First-principles data

Y2Ir2Cd (Immm); DFT (r2SCAN); total magnetic moment per formula unit 0.00 μB
NiF₃ (nickel trifluoride) (No. 149); r2SCAN+U; total magnetic moment per formula unit 0.00 μB
TiBiFe₂O₆ (No. 146); DFT (PBEsol); total magnetic moment per formula unit 0.13 μB
ZrTe7S8O32 (P1); hybrid DFT (HSE06); total magnetic moment per formula unit 0.00 μB
LiInVCl₆ (No. 163); r2SCAN+U; total magnetic moment per formula unit 0.00 μB
ScSn₂NbO₆ (No. 7); r2SCAN+rVV10; total magnetic moment per formula unit 0.00 μB
NaSbTeO6 (Imma); DFT (r2SCAN); total magnetic moment per formula unit 0.00 μB
Fe₆Cu₃PdNi₂ (No. 123); hybrid DFT (HSE06) (remark: another spin order may be lower); total magnetic moment per formula unit 19.84 μB
Fe2ZrO5 (Cmcm); DFT (r2SCAN); total magnetic moment per formula unit 0.00 μB
LuRu3H8 (Pm-3m); DFT (r2SCAN); total magnetic moment per formula unit 0.00 μB
CoCu₂Ni₂ (No. 107); DFT (r2SCAN) (remark: another spin order may be lower); total magnetic moment per formula unit 2.70 μB
Ni3Sn2Sb (Cmcm); DFT (r2SCAN); total magnetic moment per formula unit 0.00 μB